Computed values

half-Heusler LiAlSi; rSCAN; cell volume (Z = 4) 207.0 Å³; volume per atom 17.25 Å³
Y4GeTe3 (R-3m); r²SCAN; cell volume (hexagonal axes, 24 atoms) 685.9 Å³; volume per atom 28.58 Å³
K2CuNbS4 (Fddd); r2SCAN0; cell volume (Z = 8) 1700 Å³
Pt₃Fe₄ (R3, rhombohedral); r²SCAN; cell volume (hexagonal axes, 21 atoms) 288.5 Å³; volume per atom 13.74 Å³
Y₃Fe₂In (P4/mmm, tetragonal); HSE06 (remark: doubtful: it relaxed to a cell whose proportions differ from the given one's by over 8%); cell volume (6 atoms) 144.8 Å³
FeCoNi (P3m1); EAM (force field); cell volume (3 atoms) 33.50 Å³; volume per atom 11.17 Å³
Ca₈Ag₂Sn (C2/m, monoclinic); r²SCAN; cell volume (Z = 2) 726.0 Å³; volume per atom 33.00 Å³
RuCu₂Al₄ (I4/mmm, tetragonal); MACE-MPA-0 (machine-learned potential); cell volume 205.9 Å³; number of atoms in the cell 14; volume per atom 14.70 Å³
In₂PAs (P3m1, trigonal); MACE-MPA-0 (machine-learned potential); cell volume (4 atoms) 112.3 Å³; volume per atom 28.08 Å³
chalcopyrite CdGeAs₂; GGA-PBEsol; cell volume 399.7 Å³; number of formula units Z 4
FeTa₂O₆ (Pbcn, orthorhombic); r2SCAN+U; cell volume 418.3 Å³; number of atoms in the cell 36
TiAuGa (F-43m); r2SCAN-L; cell volume 224.1 Å³; number of atoms in the cell 12
HfTe (P4/nmm, tetragonal); r²SCAN; cell volume 103.2 Å³; number of atoms in the cell 4; volume per atom 25.81 Å³
In₂Sb₂Te₃Se₃ (Pm, monoclinic); rVV10; cell volume 306.5 Å³; number of atoms in the cell 10; volume per atom 30.65 Å³
AgGaAsCl (I2₁2₁2₁, orthorhombic); MACE-MPA-0 (machine-learned potential); cell volume 436.1 Å³; number of atoms in the cell 16
Zr₃InN (Pmmm, orthorhombic); r²SCAN; cell volume (5 atoms) 93.70 Å³
Hf2Sn (I4/mmm); PET-OMAD-S (machine-learned potential); cell volume (6 atoms) 127.6 Å³
SnS (I-4); r2SCAN+rVV10; cell volume 446.6 Å³; number of atoms in the cell 16; volume per atom 27.91 Å³
BaCd₂P₂ (P3̄m1, trigonal); PET-OMAD-S (machine-learned potential); cell volume (5 atoms) 123.8 Å³
Y2S2Te (P-3m1); MACE-MPA-0 (machine-learned potential); cell volume (5 atoms) 134.7 Å³; volume per atom 26.93 Å³
Li₂CdSnTe₂Se₂ (Fmm2, orthorhombic); LDA; cell volume (Z = 4) 884.7 Å³; volume per atom 27.65 Å³
CdSbP (R3m); rev-vdW-DF2; cell volume (hexagonal axes) 211.8 Å³; number of formula units Z 3
W2In (P-3m1); r²SCAN; cell volume 51.51 Å³; number of formula units Z 1
V₂P₂O₇ (C2/m, monoclinic); r2SCAN+U; cell volume (Z = 2) 246.8 Å³; volume per atom 11.22 Å³